When orthorhombic cerium plutonium phosphide CePu$_{3}$P$_{4}$ (#65) is calculated with DFT (r2SCAN), the formation energy from the elements is -1.58 eV/atom.

We ran hybrid DFT (HSE06) on rhombohedral SrPbB$_{2}$O$_{6}$ (#148) and found that its computed min. direct gap is 4.32 eV and its computed SOC-corrected band gap is 3.65 eV.

We ran DFT (r2SCAN) on orthorhombic intermetallic TaVW$_{3}$ (#63) and found that its Ta-site V$_{zz}$ is -3.37 ×10²¹ V/m², its EFG asymmetry (Ta) is 0.80, its Ta quadrupolar coupling constant C$_{Q}$ (absolute value) is 258 MHz, its highest ν$_{NQR}$(Ta) is 51.6 MHz, its V-site V$_{zz}$ is -0.74 ×10²¹ V/m² and its EFG asymmetry (V) is 0.18.

We ran r²SCAN+rVV10 shifted to the HSE06 gap on tetragonal Ra$_{2}$H$_{2}$Te (#139) and found that its n$_{⊥c}$ (λ = 589 nm) is 2.38 and its n$_{c}$(589 nm) is 2.41.

When rhombohedral cerium protactinium nitride CePaN$_{2}$ (#166) is calculated with DFT (r2SCAN), the N-site V$_{zz}$ is 0.32 ×10²¹ V/m², the EFG asymmetry (N) is 0.18, the N quadrupolar coupling constant C$_{Q}$ (absolute value) is 0.160 MHz and the highest ν$_{NQR}$(N) is 0.127 MHz.

When tetragonal strontium palladium platinum antimonide Sr$_{2}$Pd$_{4}$PtSb$_{3}$ (#115) is calculated with DFT (r2SCAN), the computed E$_{gap}$ is 0.00 eV.

When TiPd12Sn3 (P4/mmm) is calculated with DFT (r2SCAN), the ħω_p is 2.36 eV, the rms electron group velocity at E$_{F}$ is 3.83 ×10⁵ m/s, the resistivity–mean free path product (ρλ) is 35.4 ×10⁻¹⁶ Ω m², the ħω_p,min is 2.02 eV, the largest principal plasma frequency is 2.52 eV and the figure of merit ρλ along the optimal transport axis is 31.9 ×10⁻¹⁶ Ω m².

When K4SeTe (P4/mmm) is calculated with mBJ, the electron effective mass is 0.44 mₑ.